formula, space group, theory, result
NbZr2YO8, #82, DFT (PBEsol), unit cell volume (24 atoms) 276.5 Å³
MoNbTe4, #187, rev-vdW-DF2, unit cell volume (6 atoms) 154.7 Å³
D023-Ga3Zr, #139, DFT (LDA), cell volume V (16 atoms) 259.8 Å³
Sr2TiZrO6, P4/mmm, DFT (PBEsol), volume of the unit cell (10 atoms) 130.3 Å³; volume per atom 13.03 Å³